First-principles data

Within r2SCAN+rVV10, Nb<sub>3</sub>SeI<sub>4</sub>Cl<sub>3</sub> in P3m1, no. 156 is found to have an average QTAIM charge of Nb of 1.46 e, an average QTAIM charge of Se of -0.70 e, an average QTAIM charge of I of -0.46 e and an average QTAIM charge of Cl of -0.60 e.
Within DFT-r2SCAN, UPdSi in Pnma is found to have an average QTAIM charge of U of 1.47 e, an average QTAIM charge of Pd of -0.97 e and an average QTAIM charge of Si of -0.49 e.
Sr<sub>3</sub>Ag<sub>4</sub>Sn<sub>4</sub> in Immm, no. 71 was studied in DFT-r2SCAN, where its average QTAIM charge of Sr equals 1.38 e, its average QTAIM charge of Ag equals -0.44 e and its average QTAIM charge of Sn equals -0.59 e.
Within DFT-r2SCAN, ordered BaTa<sub>0.5</sub>Nb<sub>0.5</sub>O<sub>3</sub> in Fm-3m, no. 225 is found to have an average QTAIM charge of Ba of 1.56 e, an average QTAIM charge of Ta of 2.69 e, an average QTAIM charge of Nb of 2.36 e and an average QTAIM charge of O of -1.36 e.
Cr<sub>3</sub>Rh<sub>2</sub>Ir<sub>3</sub> in Immm, no. 71 was studied in DFT-r2SCAN, where its average QTAIM charge of Cr equals 0.97 e, its average QTAIM charge of Rh equals -0.26 e and its average QTAIM charge of Ir equals -0.80 e.
C<sub>6</sub>H<sub>8</sub>ClNO in P2<sub>1</sub>/c, no. 14 was studied in r2SCAN+rVV10, where its average QTAIM charge of C equals 0.12 e, its average QTAIM charge of H equals 0.30 e, its average QTAIM charge of O equals -1.21 e, its average QTAIM charge of N equals -1.17 e and its average QTAIM charge of Cl equals -0.77 e.
YPdSi in Pmmn, no. 59 was studied in DFT-r2SCAN, where its average QTAIM charge of Y equals 1.73 e, its average QTAIM charge of Pd equals -1.17 e and its average QTAIM charge of Si equals -0.56 e.
Within DFT-r2SCAN, Sr<sub>2</sub>ZnRhO<sub>5</sub> in Cmc2<sub>1</sub>, no. 36 is found to have an average QTAIM charge of Sr of 1.59 e, an average QTAIM charge of Zn of 1.25 e, an average QTAIM charge of Rh of 1.48 e and an average QTAIM charge of O of -1.18 e.
LaAuIn<sub>6</sub> in P4/mmm, no. 123 was studied in DFT-r2SCAN, where its average QTAIM charge of La equals 1.47 e, its average QTAIM charge of Au equals -1.05 e and its average QTAIM charge of In equals -0.07 e.
Sr<sub>3</sub>Se<sub>2</sub>S in P-3m1, no. 164 was studied in r2SCAN+rVV10, where its average QTAIM charge of Sr equals 1.51 e, its average QTAIM charge of Se equals -1.50 e and its average QTAIM charge of S equals -1.53 e.
Within DFT-r2SCAN, Sr<sub>2</sub>Ru<sub>2</sub>As<sub>2</sub>N in C2/m, no. 12 is found to have an average QTAIM charge of Sr of 1.40 e, an average QTAIM charge of Ru of 0.03 e, an average QTAIM charge of As of -0.80 e and an average QTAIM charge of N of -1.26 e.
Within DFT-r2SCAN, KBaHg<sub>4</sub> in Imm2, no. 44 is found to have an average QTAIM charge of K of 0.74 e, an average QTAIM charge of Ba of 1.29 e and an average QTAIM charge of Hg of -0.51 e.